Calculated properties

Q: What does r²SCAN give for Sc5Ru [C2/m]?
A: The electric field gradient (EFG) V_zz at ruthenium nuclei is 5.69 ×10²¹ V/m², the asymmetry parameter η of the Ru EFG tensor is 0.72, the magnitude of e²qQ/h at the Ru site is 63.2 MHz and the highest NQR transition frequency for Ru is 17.5 MHz.

Q: What does r²SCAN give for LaCuIn5 [P4/mmm]?
A: The electric field gradient (EFG) V_zz at lanthanum nuclei is 1.12 ×10²¹ V/m², the asymmetry parameter η of the La EFG tensor is 0.00, the magnitude of e²qQ/h at the La site is 5.59 MHz, the highest NQR transition frequency for La is 1.20 MHz, the electric field gradient (EFG) V_zz at copper nuclei is -0.55 ×10²¹ V/m² and the asymmetry parameter η of the Cu EFG tensor is 0.00.

Task: estimate the r²SCAN+rVV10 result for Ag2SbSeS2 [Cmc21].
Answer: electric field gradient (EFG) V_zz at silver nuclei -5.41 ×10²¹ V/m², asymmetry parameter η of the Ag EFG tensor 0.68, electric field gradient (EFG) V_zz at antimony nuclei -4.32 ×10²¹ V/m², asymmetry parameter η of the Sb EFG tensor 0.43, magnitude of e²qQ/h at the Sb site 56.7 MHz and highest NQR transition frequency for Sb 16.4 MHz

Task: estimate the r²SCAN result for Ba2PdCuP2 [P-6m2].
Answer: electric field gradient (EFG) V_zz at barium nuclei -10.2 ×10²¹ V/m², asymmetry parameter η of the Ba EFG tensor 0.00, magnitude of e²qQ/h at the Ba site 58.2 MHz, highest NQR transition frequency for Ba 29.1 MHz, electric field gradient (EFG) V_zz at copper nuclei 10.3 ×10²¹ V/m² and asymmetry parameter η of the Cu EFG tensor 0.00

Q: What does r²SCAN give for Ba2Mg6Sn3 [P-62m]?
A: The electric field gradient (EFG) V_zz at barium nuclei is -2.19 ×10²¹ V/m², the asymmetry parameter η of the Ba EFG tensor is 0.00, the magnitude of e²qQ/h at the Ba site is 12.5 MHz, the highest NQR transition frequency for Ba is 6.26 MHz, the electric field gradient (EFG) V_zz at tin nuclei is -6.95 ×10²¹ V/m² and the asymmetry parameter η of the Sn EFG tensor is 0.23.

Q: What does r²SCAN+rVV10 give for Ag2MgP2S6 [C2/c]?
A: The electric field gradient (EFG) V_zz at silver nuclei is 13.5 ×10²¹ V/m², the asymmetry parameter η of the Ag EFG tensor is 0.03, the electric field gradient (EFG) V_zz at magnesium nuclei is -0.55 ×10²¹ V/m², the asymmetry parameter η of the Mg EFG tensor is 0.95, the magnitude of e²qQ/h at the Mg site is 2.67 MHz and the highest NQR transition frequency for Mg is 0.712 MHz.

Task: estimate the r²SCAN+rVV10 result for C8H20N10Ni [P21/c].
Answer: electric field gradient (EFG) V_zz at nickel nuclei -14.4 ×10²¹ V/m², asymmetry parameter η of the Ni EFG tensor 0.40, magnitude of e²qQ/h at the Ni site 56.4 MHz and highest NQR transition frequency for Ni 28.9 MHz

Task: estimate the r²SCAN+rVV10 result for C6H8N2O2S [P-1].
Answer: electric field gradient (EFG) V_zz at sulfur nuclei -21.0 ×10²¹ V/m², asymmetry parameter η of the S EFG tensor 0.86, magnitude of e²qQ/h at the S site 35.3 MHz and highest NQR transition frequency for S 19.7 MHz

Task: estimate the r²SCAN result for Hf10VSb5 [I422].
Answer: electric field gradient (EFG) V_zz at vanadium nuclei 4.73 ×10²¹ V/m², asymmetry parameter η of the V EFG tensor 0.01, magnitude of e²qQ/h at the V site 5.94 MHz and highest NQR transition frequency for V 1.27 MHz

Task: estimate the r²SCAN result for KMgCl3·6H2O [C2/c].
Answer: electric field gradient (EFG) V_zz at potassium nuclei 0.23 ×10²¹ V/m², asymmetry parameter η of the K EFG tensor 0.54, magnitude of e²qQ/h at the K site 0.338 MHz, highest NQR transition frequency for K 0.177 MHz, electric field gradient (EFG) V_zz at magnesium nuclei 0.21 ×10²¹ V/m² and asymmetry parameter η of the Mg EFG tensor 0.43

Q: What does r²SCAN give for CaIrPdGe2 [I-4m2]?
A: The electric field gradient (EFG) V_zz at calcium nuclei is -1.37 ×10²¹ V/m², the asymmetry parameter η of the Ca EFG tensor is 0.00, the magnitude of e²qQ/h at the Ca site is 1.35 MHz, the highest NQR transition frequency for Ca is 0.289 MHz, the electric field gradient (EFG) V_zz at palladium nuclei is 2.67 ×10²¹ V/m² and the asymmetry parameter η of the Pd EFG tensor is 0.00.

Task: estimate the r²SCAN+rVV10 result for CuBe2GaTe4 [I-42m].
Answer: electric field gradient (EFG) V_zz at tellurium nuclei 21.0 ×10²¹ V/m² and asymmetry parameter η of the Te EFG tensor 0.71

Task: estimate the r²SCAN+rVV10 result for PtTiS4 [P2/m].
Answer: electric field gradient (EFG) V_zz at titanium nuclei -1.18 ×10²¹ V/m², asymmetry parameter η of the Ti EFG tensor 0.64, magnitude of e²qQ/h at the Ti site 7.04 MHz and highest NQR transition frequency for Ti 1.44 MHz

Task: estimate the r²SCAN result for LaZnAs2 [P4/nmm].
Answer: electric field gradient (EFG) V_zz at lanthanum nuclei -1.05 ×10²¹ V/m², asymmetry parameter η of the La EFG tensor 0.00, magnitude of e²qQ/h at the La site 5.24 MHz, highest NQR transition frequency for La 1.12 MHz, electric field gradient (EFG) V_zz at zinc nuclei -1.21 ×10²¹ V/m² and asymmetry parameter η of the Zn EFG tensor 0.00

Task: estimate the r²SCAN result for HfAu4Ga [Cmmm].
Answer: electric field gradient (EFG) V_zz at hafnium nuclei -18.1 ×10²¹ V/m², magnitude of e²qQ/h at the Hf site 1473 MHz, highest NQR transition frequency for Hf 315 MHz, electric field gradient (EFG) V_zz at gallium nuclei -1.24 ×10²¹ V/m² and asymmetry parameter η of the Ga EFG tensor 0.60

Task: estimate the r²SCAN+rVV10 result for TlAsI4 [C2/c].
Answer: electric field gradient (EFG) V_zz at thallium nuclei -10.7 ×10²¹ V/m², asymmetry parameter η of the Tl EFG tensor 0.27, electric field gradient (EFG) V_zz at arsenic nuclei 2.68 ×10²¹ V/m², asymmetry parameter η of the As EFG tensor 0.31, magnitude of e²qQ/h at the As site 20.1 MHz and highest NQR transition frequency for As 10.2 MHz